Calculated properties

GGA-PBEsol predicts that Ta7Pd6 (R-3m) (on the lattice of Ta7Ni6) has a bulk modulus of 425 GPa. r²SCAN gives HfZrZn4 (Immm, #71) a bulk modulus of 119 GPa. r²SCAN predicts that Ru2HfGe (Fm-3m, #225) has a bulk modulus of 233 GPa. PET-OMat-S (machine-learned potential) gives SnGeSi14C4 (Pm, #6) a bulk modulus of 99 GPa. r²SCAN gives La2Ni6Al (P-3m1, #164) a bulk modulus of 109 GPa. MACE-MPA-0 (machine-learned potential) gives FeCoB (Ima2) a bulk modulus of 240 GPa. MACE-MPA-0 (machine-learned potential) gives SnPbHgO2Cl2 (Cm) a bulk modulus of 23 GPa. r²SCAN gives ScTa2Ga4 (I4/mmm) a bulk modulus of 138 GPa. PET-OMat-S (machine-learned potential) predicts that CaY2GeO6 (R-3, #148) has a bulk modulus of 112 GPa. r²SCAN predicts that Ti2Co6C (Fm-3m, #225) has a bulk modulus of 244 GPa. PET-OMAD-S+D3(BJ) (machine-learned potential) predicts that Ba3CaS4 (P4/mmm, #123) has a bulk modulus of 51 GPa. r²SCAN+rVV10 gives Rb4HfSe4 (P42/nmc, #137) a bulk modulus of 20 GPa. r²SCAN predicts that RhSbS3 (Pnma, #62) has a bulk modulus of 54 GPa. PET-OMAD-S (machine-learned potential) predicts that LaInS2 (R3m) has a bulk modulus of 41 GPa. r²SCAN+rVV10 gives Y5CuTe4 (I4/m, #87) a bulk modulus of 62 GPa. GGA-PBEsol predicts that Y2BiO2 (I4/mmm, #139) has a bulk modulus of 76 GPa. GGA-PBEsol predicts that Sc5Nb2O12 (C2/m, #12) has a bulk modulus of 168 GPa. r²SCAN predicts that LaCoSi (P4/nmm, #129) has a bulk modulus of 50 GPa. DFT-LDA gives NdScO3 (Pnma, #62) a bulk modulus of 187 GPa. r²SCAN predicts that NaAg5In7 (Imm2) has a bulk modulus of 59 GPa. r²SCAN predicts that LaPt3Si2 (C2/m, #12) has a bulk modulus of 150 GPa. r²SCAN+rVV10 predicts that PtTe (R-3m, #166) has a bulk modulus of 68 GPa. r²SCAN gives NiRu3Os6Cu6Zn2H2 (P3m1, #156) a bulk modulus of 231 GPa. r²SCAN predicts that TaCrB3 (Cmcm, #63) has a bulk modulus of 260 GPa. PET-OMat-S (machine-learned potential) gives Ti4IrNi3 (R-3m, #166) a bulk modulus of 169 GPa. GGA-PBEsol gives TiGa2 (I41/amd) a bulk modulus of 118 GPa. MACE-MPA-0 (machine-learned potential) gives Na2LuScSeS3 (Pm, #6) a bulk modulus of 44 GPa. r²SCAN predicts that sillimanite (Al2SiO5) has a bulk modulus of 174 GPa. In experiments on it, the bulk modulus is 166 GPa (sillimanite). r²SCAN gives Ta4GaSiC2 (P-6m2, #187) a bulk modulus of 220 GPa. r²SCAN+U gives YFe(AsO4)2 (I-4m2) a bulk modulus of 144 GPa. r²SCAN gives LiRhO2 (Fd-3m) a bulk modulus of 133 GPa. r²SCAN predicts that Pd6BH3 (P31m, #157) has a bulk modulus of 161 GPa.